{"formula": "Mn7OF12", "sg": "P-4", "xc": "r2SCAN+U+rVV10", "density [g/cm3]": 1.80, "decomposition energy (negative if stable) [meV atom⁻¹]": 297}
{"formula": "amorphous Y0.66Ti0.23Si0.11Ox", "xc": "r2SCAN+rVV10", "remark": "a learned potential made the glass", "density [g/cm3]": 4.698, "Young's modulus (Y) [GPa]": 109.336, "average cation CN": 6.060, "mean bond distance [Å]": 2.180, "energy of formation from the elements [eV per atom]": -3.657}
{"formula": "amorphous Co87P13", "xc": "r²SCAN", "remark": "a learned potential made the glass", "density [g/cm3]": 8.41}
{"formula": "Zr2S3", "sg": "R-3", "xc": "r2SCAN+rVV10", "density [g/cm3]": 4.45, "decomposition energy (negative if stable) [meV atom⁻¹]": 51, "crystal binding energy relative to isolated atoms [eV per atom]": 6.08, "total DOS at the Fermi energy [per eV per atom]": 0.38, "expt.": "Zr2S3 (cubic): density = 4.29 g/cm³ (theoretical density)"}